Calculated properties

Task: estimate the r2SCAN meta-GGA result for D019 Fe₃Ga (+0.8% uniaxial strain parallel to [0001]).
Answer: net magnetization 1.85 Bohr magnetons per atom

Q: What does r²SCAN with HSE06 band edges give for a Sr self-interstitial (Srᵢ) in Sr₂NbN₃ [C2/c, monoclinic] (remark: further charges may be stable)?
A: The number of singly occupied orbitals in the +2 charge state is 0.00, the number of singly occupied orbitals in the +1 charge state is 1 and the number of singly occupied orbitals in the 0 charge state is 0.00.

Task: estimate the r²SCAN+rVV10 result for RbSn₄S₈ [C2/m, monoclinic].
Answer: VLT (10 nm film) 92 %, hyperbolic spectral bandwidth Δ(ħω) 0.77 eV and interband ε_2 averaged over 800–2500 nm 0.01

Q: What does r2SCAN meta-GGA give for AsTeO5 [C2/c]?
A: The g(E_F) is 0.063 per eV per atom.

Q: What does r²SCAN+rVV10 give for RbK₂AlP₂ [Ibam, orthorhombic]?
A: The average partial charge on rubidium by Bader partitioning is 0.71 e, the average partial charge on potassium by Bader partitioning is 0.75 e, the average partial charge on aluminum by Bader partitioning is 2.06 e and the average partial charge on phosphorus by Bader partitioning is -2.14 e.

Task: estimate the a learned potential result for amorphous La64Si36 oxynitride with 13% N.
Answer: ρ 5.224 g/cm³, atomic number density 65.462 atoms/nm³ and mean coordination of the cations 5.985

Task: estimate the r2SCAN meta-GGA result for wadeite-type Rb₂ZrSi₃O₉.
Answer: 4p orbital population per Rb atom (occupied states) 6.0, rubidium 4p band centre (filled states only, valence band top at zero) -8.69 eV, 4d orbital population per Zr atom (occupied states) 1.7, zirconium 4d band centre (filled states only, valence band top at zero) -3.07 eV, 3p orbital population per Si atom (occupied states) 0.9 and silicon 3p band centre (filled states only, valence band top at zero) -4.13 eV

Q: What does r2SCAN meta-GGA give for a (100)-oriented surface of Rh₂S₃ [Pbcn, orthorhombic] (S termination above Rh)?
A: The perpendicular relaxation of the outermost sulfur atoms away from the slab's central plane is -0.01 Å.